Computed values

At the r²SCAN level, tetragonal As2 Ce2 O2 Os1 Rh1 (P-4m2, No. 115) shows a cohesive energy of 6.14 eV per atom, a D_calc of 9.04 g cm⁻³ and a formation enthalpy with spin-orbit coupling of -2.014 eV per atom.

According to r²SCAN, cubic Cs1 H6 Mn1 Rb2 (Fm-3m, No. 225) has a cohesive energy of 2.11 eV per atom and a D_calc of 3.43 g cm⁻³.

At the r²SCAN level, tetragonal Co1 Ga2 Mn1 (I4/mmm, No. 139) shows a cohesive energy of 3.57 eV per atom and a D_calc of 8.04 g cm⁻³.

At the r2SCAN+rVV10 level, Na3LiNp3Se8 (R-3m) shows a cohesive energy of 4.26 eV per atom, a D_calc of 5.94 g cm⁻³ and a formation enthalpy with spin-orbit coupling of -1.495 eV per atom.